DFT results

[PBEsol] RuCo2PtSi8 (P2/m): unit cell volume = 166.4 Å³, number of atoms in the cell = 12
[PET-OMat-S (machine-learned potential)] hexagonal gadolinium(III) oxide: cell volume = 72.34 Å³, number of formula units Z = 1, volume per atom = 14.47 Å³
[r²SCAN+U] NaTlRhMo2O3(PO4)3 (P1): conventional cell volume = 596.6 Å³, number of formula units Z = 2
[LDA] SnSi3 (P3m1): conventional cell volume = 90.22 Å³, number of formula units Z = 1, volume per atom = 22.55 Å³
[r²SCAN] Fe40TiZn7 (P-42m, no. 111): unit cell volume (48 atoms) = 577.9 Å³
[PET-OMat-S (machine-learned potential)] β-CuPd: cell volume V (2 atoms) = 27.24 Å³
[PBEsol] GeLaNNi (P4/nmm, no. 129): conventional cell volume (Z = 2) = 125.3 Å³, volume per atom = 15.66 Å³
[SevenNet-0+D3(BJ) (machine-learned potential)] antimony(III) sulfide (R-3m, no. 166): unit cell volume (hexagonal axes) = 354.3 Å³, number of atoms in the cell = 15, volume per atom = 23.62 Å³
[r²SCAN+U] F5NiPdRb (Pmmm, no. 47): volume of the unit cell (8 atoms) = 129.5 Å³
[r²SCAN] CuLa2O5Y (P-3m1, no. 164): unit-cell volume = 311.9 Å³, number of formula units Z = 2, volume per atom = 17.33 Å³
[r²SCAN] CePuS4Th2 (P2/m, no. 10): conventional cell volume = 186.6 Å³, number of formula units Z = 1, volume per atom = 23.33 Å³
[PBEsol] nonacobalt octasulfide (Fm-3m, no. 225): volume of the conventional unit cell = 896.6 Å³, number of formula units Z = 4, volume per atom = 13.19 Å³
[SevenNet-l3i5 (machine-learned potential)] Cs4IrPtF12 (P-3m1): cell volume V = 362.5 Å³, number of atoms in the cell = 18
[PBE] cubic cadmium(II) sulfide (F-43m, no. 216): volume of the conventional unit cell = 207.3 Å³, number of atoms in the cell = 8
[r²SCAN] Pd5Ag4Zn (P4/mmm): unit cell volume (10 atoms) = 156.2 Å³, volume per atom = 15.62 Å³
[r²SCAN] BN (F-43m): unit cell volume (8 atoms) = 47.18 Å³
[r²SCAN] MoO8Sb2 (P2/c, no. 13): cell volume (22 atoms) = 335.1 Å³, volume per atom = 15.23 Å³
[r²SCAN] PdCuZnAl (P4mm): unit-cell volume = 53.59 Å³, number of formula units Z = 1, volume per atom = 13.40 Å³
[EAM (force field)] Au5Ta (P4/mmm, no. 123) (remark: doubtful: it relaxed to a cell whose proportions differ from the given one's by over 8%): cell volume V = 104.0 Å³, number of atoms in the cell = 6, volume per atom = 17.33 Å³
[LDA] C6H6F8O6 (C2/c, no. 15): cell volume = 983.5 Å³, number of atoms in the cell = 104, volume per atom = 9.457 Å³
[r²SCAN] ZnFe2TcO6 (R32): unit cell volume (hexagonal axes, Z = 6) = 621.0 Å³
[PET-OMAD-S (machine-learned potential)] CdHg2Se3 (Cm): cell volume (24 atoms) = 686.1 Å³
[HISS] AlGa3N3Sb (Pm, no. 6): cell volume V (8 atoms) = 123.5 Å³
[r²SCAN] Ba2Fe2OS2F2 (I4/mmm): cell volume V = 324.0 Å³, number of atoms in the cell = 18